Simulation summary

Within HSE06, NaGdSe₂ (sodium gadolinium selenide) (space group No. 166) (-0.8% biaxial strain in the (0001) plane) is found to have a largest spin moment on one atom of 7.034 μB, an energy relative to the unstrained cell of 1.030 meV/atom and a mean in-plane stress, positive in tension of -0.798 GPa.

intermetallic Ta₄Nb₄Rh (space group No. 139) was studied in r²SCAN, where its interband ε2 (0.5 eV) equals 126, its interband ε2 (0.75 eV) equals 57, its interband ε2 (1 eV) equals 45, its interband ε2 (1.25 eV) equals 41, its interband ε2 (1.5 eV) equals 38 and its interband ε2 (2 eV) equals 25.

Within r2SCAN+U, FeHf(SO4)3 (space group Cc) is found to have a net moment of 0.00 μB per atom.

Within r2SCAN+rVV10, Ba2Zn2Bi2O (space group P63/mmc) is found to have an energy of formation of -1.24 eV per atom.

Within r2SCAN+rVV10, YCl₂F (space group No. 71) is found to have a hole density of states mass of 5.0 m_e, an effective density of valence states at 300 K of 2.8e+20 per cm³ and a distance to the next valence band of 0.04 eV.

Within r2SCAN+U shifted to the HSE06 gap, MgHgNiF₆ (magnesium mercury nickel fluoride) (space group No. 163) is found to have an onset of direct absorption at 1 per μm of 4.71 eV, a computed onset above band gap of 0.74 eV, an onset of direct absorption at 10 per μm of 5.30 eV, a direct absorption at 589 nm of 0.00 per μm and an efficiency of an ideal solar cell 0.5 μm thick by direct absorption of 0.0 %.

Within DD-r2SCANH with spin-orbit coupling, Zn4TeS3 (space group P-43m) is found to have an excess of the least direct gap over the band gap by DD-r2SCANH of 0.00 eV.

Sr₂(OH)₂ICl (space group No. 156) was studied in r²SCAN, where its mean Bader basin volume (Sr) equals 18.7 Å³, its mean Bader basin volume (O) equals 19.6 Å³, its mean Bader basin volume (H) equals 2.9 Å³, its mean Bader basin volume (I) equals 47.6 Å³ and its mean Bader basin volume (Cl) equals 34.4 Å³.

the cubic AgBr(100)/cubic BaZrO₃(100) interface was studied in r2SCAN+rVV10 with HSE06 band edges, where its valence offset (film less substrate) equals 1.92 eV and its conduction offset (film less substrate) equals -0.819 eV.

Within r2SCAN+rVV10, C₃₀H₃₆Br₂N₂O₄ (space group No. 2) is found to have an electron density of states mass of 6.9 m_e, an effective density of conduction states at 300 K of 4.6e+20 per cm³, a distance to the next conduction band of 1.37 eV, a hole mass of 3.8 m_e, a hole density of states mass of 3.6 m_e and an effective density of valence states at 300 K of 1.7e+20 per cm³.

Within r2SCAN+U, Zn2MnSiO4(OH)2 (space group P21/c) is found to have an energy above hull of 0.0 meV/atom and a density of 4.09 g/cm³. When it is measured, the density is 4010 kg/m³ (hodgkinsonite).

Ni on Ag's site in BaSrAg2Te2F2 (space group P4mm) was studied in r2SCAN with HSE06 band edges, where its transition level above valence band (+1/0) equals 0.72 eV, its transition level below conduction band (+1/0) equals 1.57 eV, its transition level above valence band (0/-1) equals 1.56 eV and its transition level below conduction band (0/-1) equals 0.72 eV.